Compound, Space group, Case, Theory, Result
Pt2S5, Pmmm, -, r2SCAN+rVV10, "smallest principal plasma frequency ħω_p 2.04 eV; second-highest principal plasma energy divided by the highest 0.54; solar absorptivity of a planar surface 55 %; T_vis (daylight, 10 nm thick film) 41 %; plasmonic quality factor −ε1/ε2 at 633 nm 0.00; 633 nm reflectivity 33 %"
Pd6HfSc, P4/mmm, -, r2SCAN meta-GGA, "smallest principal plasma frequency ħω_p 3.97 eV; second-highest principal plasma energy divided by the highest 1; solar absorptivity of a planar surface 46 %; T_vis (daylight, 200 nm thick film) 0.00 %; plasmonic quality factor −ε1/ε2 at 555 nm 0.00; 555 nm reflectivity 59 %"
Pd6ThPr, P4/mmm, -, r2SCAN meta-GGA, "smallest principal plasma frequency ħω_p 3.47 eV; second-highest principal plasma energy divided by the highest 1; solar absorptivity of a planar surface 52 %; T_vis (daylight, 10 nm thick film) 17 %; plasmonic quality factor −ε1/ε2 at 633 nm 0.00; 633 nm reflectivity 51 %"
LaCa3O4, Pm-3m, -, r2SCAN meta-GGA, "smallest principal plasma frequency ħω_p 3.92 eV; second-highest principal plasma energy divided by the highest 1; solar absorptivity of a planar surface 46 %; T_vis (daylight, 10 nm thick film) 96 %; plasmonic quality factor −ε1/ε2 at 633 nm 1.49; 633 nm reflectivity 57 %"
La2Te, R-3m, "wavelength: 633, thickness: 10", DFT (PBEsol), smallest principal plasma frequency ħω_p 1.94 eV; second-highest principal plasma energy divided by the highest 1; 633 nm reflectivity 41 %; plasmonic quality factor −ε1/ε2 at 633 nm 0.19; L* 64; CIELAB red–green component 10
NdCaO2, I4_1/amd, -, r2SCAN meta-GGA, "smallest principal plasma frequency ħω_p 4.50 eV; second-highest principal plasma energy divided by the highest 1; solar absorptivity of a planar surface 29 %; T_vis (daylight, 10 nm thick film) 78 %; plasmonic quality factor −ε1/ε2 at 633 nm 1.73; 633 nm reflectivity 77 %"